* ZrCuGeAs (space group P4/nmm): r2SCAN (remark: metallic, and in good metals electrons carry most of the heat) electronic thermal conductivity from the Wiedemann–Franz law at 300 K 42 W/m·K, Pugh's ductility index (B/G) 1.94, v_l 5.32 km/s, transverse acoustic velocity 2.94 km/s, average speed of sound 3.28 km/s, Debye temperature θ_D 382 K, minimum lattice thermal conductivity 0.96 W/m·K
* MnSn(PO4)2 (space group P21/m): r2SCAN+U volume per atom 12 Å^3/atom
* Mn1 Pt2 Sc1 (space group P4/mmm), -3.6% biaxial strain parallel to (001): TM magnetization M 0.9 μB/atom
* Mn2 Rh3 Zn1 (space group Cmmm): r2SCAN C11 320 GPa, C12 77.7 GPa, C13 149 GPa, C22 316 GPa, C23 150 GPa, C33 246 GPa
* Cd1 Mg1 Se4 Zn2 (space group I-42m): r2SCAN+rVV10 electron effective mass in the ab plane 0.15 m0, effective mass of electrons along the crystallographic c axis 0.16 m0
* Rb3Hg2F7 (space group I4/mmm): r2SCAN electron effective mass in the ab plane 0.49 m0, effective mass of electrons along the crystallographic c axis 0.76 m0
* Ag1 Cu1 F8 Sr2 (space group P-1): r2SCAN C24 -13.6 GPa, C25 5.2 GPa, C26 -11.6 GPa, C34 -6.5 GPa, C35 2.2 GPa, C36 -5.0 GPa
* PbCdS2 (space group P1), neutral Pb vacancy (site 3 of 3), 24-atom cell, from the pure elements: TM (remark: doubtful: it includes the strain energy of another functional's geometry) energy of formation 2.5 eV
* Cd1 Mg3 S4 (space group P-43m), conduction-band electrons: r2SCAN + SOC maximum S²σ/τ at 300 K 2.1 ×10¹⁰ W/(m K² s), maximum S²σ/τ at 600 K 5.7 ×10¹⁰ W/(m K² s), maximum S²σ/τ at 900 K 10 ×10¹⁰ W/(m K² s)
* GeBi4Te7 (space group P-3m1), -0.8% uniaxial strain along [11-20]: r2SCAN+rVV10 lowest optical phonon frequency at Γ (imaginary shown as negative) 11.36 cm^-1
* La1 Pt9 Sr2 (space group R-3m): r2SCAN Sr 4d partial density of states at the Fermi level per eV per Sr atom 0.17, La 5d partial density of states at the Fermi level per eV per La atom 0.30, La 4f partial density of states at the Fermi level per eV per La atom 0.059, Pt 5d partial density of states at the Fermi level per eV per Pt atom 0.60
* As1 La1 Te1 (space group P4/nmm): r2SCAN+rVV10 average QTAIM charge of La 1.64 e, average QTAIM charge of As -0.63 e, average QTAIM charge of Te -1.01 e
* Ca2 F2 Te1 (space group P-3m1), -1.5% biaxial strain parallel to (11-20): PBEsol calculated direct gap E_g,dir 1.484 eV
* C1 F5 N1 S2 (space group P-1): HSE06+BSE lowest direct exciton binding energy 3.629 eV
* AgInC4N4 (space group P-43m), at 6 GPa: LDA lowest optical phonon frequency at Γ (imaginary shown as negative) -110.2 cm^-1, mean electronic dielectric constant ε_∞ 2.628, mean long-wavelength refractive index 1.621, optical birefringence (extraordinary minus ordinary) 0.000
* Te4 Y2 Zn1 (space group Pnma): r2SCAN shifted to the HSE06 gap + SOC long-wavelength refractive index 2.80, electronic dielectric constant 7.83, RI at 589 nm 3.34, Δn (long-wavelength limit) 0.009, birefringence Δn at 589 nm 0.070, optical absorption edge at 1 μm⁻¹ (direct transitions only) 2.07 eV
* Cs3RbH4 (space group I4/mmm): r2SCAN+rVV10 CBM effective mass 0.52 m0
* Al1 N5 Zr3 (space group Amm2): r2SCAN ρ_calc 5.59 g/cm^3, signed distance to the hull of all other phases (positive above) 74 meV per atom, crystal binding energy relative to isolated atoms 6.65 eV/atom, Fermi-level density of states 0.12 per eV per atom
* Cd1 Ge1 In2 Sr1 (space group I4mm): HSE06 DOS within ~0.2 eV of E_F 0.229 states/eV per atom
* Ca1 F4 La2 S2 (space group I4/mmm): r2SCAN bulk modulus K 95 GPa
* C8H13NO3 (space group P-1): r2SCAN+rVV10 E_hull 205 meV per atom, crystal binding energy relative to isolated atoms 4.51 eV/atom, ρ_calc 1.41 g/cm^3
* Th2PuSe3 (space group P-3m1): r2SCAN+rVV10 worst-axis resistivity scaling figure of merit ρ_0 × λ 25.9 ×10⁻¹⁶ Ω m²
* Ge1 Sc2 Se4 (space group Fd-3m), Zr_{Sc}: r2SCAN+rVV10 with HSE06 band edges (remark: further charges may be stable) (+/−) level relative to the valence band maximum 1.00 eV, (+/−) level's depth below the conduction band minimum 0.24 eV
* Ba3 P4 Pd4 (space group Pmmm): r2SCAN wavelength of the dip in R(λ) 620 nm, reflectance at the dip minimum 32 %